CuAc2LaS5 (Cmc2_1, No. 36) by r²SCAN => number of electrons in occupied 5d states per La atom 1.8, number of electrons in occupied 4f states per La atom 0.2, occupied La 4f band center relative to the valence band maximum -2.09 eV, number of electrons in occupied 3d states per Cu atom 9.7, occupied Cu 3d band center relative to the valence band maximum -1.90 eV, number of electrons in occupied 6d states per Ac atom 1.8
BiTlTe2 (R-3m, No. 166), Pb_{Tl} defect, optimal growth conditions for forming the defect by r2SCAN+rVV10 with HSE06 band edges (remark: further charges may be stable) => formation energy E_f of the defect with charge +1 for a Fermi level at the top of the valence band -0.20 eV, formation energy E_f of the defect with charge 0 for a Fermi level at the top of the valence band 0.46 eV
AlGaSb2 (P-4m2, No. 115) by r2SCAN+rVV10 => G 33 GPa, modulus of elasticity in tension 84 GPa
TaGe2 (P6222) by r2SCAN+rVV10 => net magnetic moment μ 0.00 μB per atom
α-Al2O3 (R-3c), Ga on Al's site next to interstitial O by PBE0 (remark: some electrons of Ga_Al–O_i(-4) may be the host's own; Ga_Al–O_i(-4) may not be converged) => charge-state transition level (4-/2-) referenced to the VBM 7.96 eV
Zn2BF4As (C2, No. 5) by r2SCAN+rVV10 => density 3.77 g cm⁻³, energy above the convex hull of competing phases 11 meV per atom, E_coh 4.11 eV/atom
Zr2HfN (Cmc2_1, No. 36) by PBEsol + spin-orbit coupling => bulk resistivity at room temperature 61.0 μΩ·cm
GaCa2 (Pnma, No. 62) by r²SCAN => hyperbolic spectral bandwidth Δ(ħω) 0.00 eV, mean ε2 over 800–2500 nm (interband only, no Drude term) 26
Sr2Pb2Cu3CmO8 (P2/m) by r²SCAN => b-axis hole effective mass 0.62 m₀, hole mass along the a-axis 0.64 m₀
Mo5Ta3 (P2/m, No. 10) by r²SCAN => number of electrons in occupied 5d states per Ta atom 3.9, occupied Ta 5d band center relative to the Fermi level -2.32 eV, number of electrons in occupied 4d states per Mo atom 5.2, occupied Mo 4d band center relative to the Fermi level -2.35 eV
Cr2Sc2C3 (C2/m, No. 12) by r2SCAN + spin-orbit coupling => μ_orb of Cr (spins ∥ b) -0.008 Bohr magnetons
Be4CdS2Se3 (Imm2, No. 44) by PET-MAD-S 1.6 (machine-learned potential) => isotropic shear modulus μ (Hill approximation) 43.88 GPa, Young's modulus (Voigt–Reuss–Hill average) 110.4 GPa, Poisson's ratio from the Hill-averaged bulk and shear moduli 0.258, speed of sound (longitudinal, polycrystalline) 5.687 km s⁻¹, v_t (polycrystal) 3.247 km s⁻¹, Debye temperature (elastic) 410.4 K